Calculations on Ni2ZnGa in P4/mmm with r2SCAN meta-GGA yield a 3d orbital population per Ni atom (occupied states) of 9.0, an occupied Ni 3d band center relative to the Fermi level of -2.01 eV, a 3d orbital population per Zn atom (occupied states) of 10, an occupied Zn 3d band center relative to the Fermi level of -7.59 eV, a 4s orbital population per Ga atom (occupied states) of 1.3 and an occupied Ga 4s band center relative to the Fermi level of -7.73 eV.